Calculated properties

With r2SCAN+rVV10, we obtain for P6/mmm ThNi2(10-11) on Fm-3m SrO(100) (remark: this method failed a lab check: work of separation) a work of interfacial separation of 0.963 J/m2. Calculations on I4/mcm CoSn2(110) on Im-3m W(110) with r2SCAN+rVV10 yield a work of interfacial separation of 3.39 J/m2, a shortest nearest-neighbour distance across the interface of 2.44 angstrom and a work function of CoSn2 minus that of W of -0.565 eV. With r2SCAN+rVV10, we obtain for Pm-3m TbZn(100) on Pnma TiSi(210) a work of interfacial separation of 2.55 J/m2, a shortest nearest-neighbour distance across the interface of 2.76 angstrom and a work function of TbZn minus that of TiSi of -1.29 eV. Calculations on the Mo(110)–MgWO4(−111) interface with r2SCAN+rVV10 (remark: this method failed a lab check: a work of adhesion's change between two substrates) yield a work of separation (WoS) of 1.76 J/m2, a work of adhesion (capped at twice the metal surface energy) of 1.76 J/m2 and a contact angle of 118 degrees. With r2SCAN+rVV10, we obtain for orthorhombic Ta3N5(110) covered by trigonal SrSb2O6(10-12) a work of interfacial separation of 1.58 J/m2, a shortest nearest-neighbour distance across the interface of 2.09 angstrom and a potential step due to the interface dipole of 0.530 eV. Calculations on cubic ZrO2(110) covered by cubic TiPtGe(110) with r2SCAN+rVV10 yield a work of interfacial separation of 2.11 J/m2, a shortest nearest-neighbour distance across the interface of 1.77 angstrom and a potential step due to the interface dipole of 1.57 eV. Calculations on cubic SrF2(111) covered by orthorhombic SrV2O6(100), coincidence cell 2 with r2SCAN+rVV10 yield a work of interfacial separation of 0.155 J/m2, a shortest nearest-neighbour distance across the interface of 2.66 angstrom and a potential step due to the interface dipole of -0.0514 eV. With r2SCAN+rVV10, we obtain for Fm-3m Au(100) on F-43m GaN(100) (remark: this method failed a lab check: work of separation) a work of interfacial separation of 2.49 J/m2. With r2SCAN+rVV10, we obtain for tetragonal AgInS2(101) covered by cubic Li2Se(110) a work of interfacial separation of 0.601 J/m2, a shortest nearest-neighbour distance across the interface of 2.35 angstrom and a potential step due to the interface dipole of -0.972 eV. Calculations on hexagonal NbN(10-10) covered by hexagonal Ru(10-10) with r2SCAN+rVV10 yield a work of interfacial separation of 3.29 J/m2, a shortest nearest-neighbour distance across the interface of 2.07 angstrom and a work function of Ru minus that of NbN of -0.725 eV. With r2SCAN+rVV10, we obtain for the Cr(110)–Ta-terminated Ta2AlC(0001) interface a work of separation (WoS) of 4.64 J/m2, a work of adhesion (capped at twice the metal surface energy) of 4.64 J/m2 and an interfacial spacing d of 2.39 angstrom. Calculations on cubic GaAs(110) covered by tetragonal Sr2ZnN2(001) with r2SCAN+rVV10 yield a work of interfacial separation of 0.542 J/m2, a shortest nearest-neighbour distance across the interface of 3.12 angstrom and a potential step due to the interface dipole of -2.18 eV.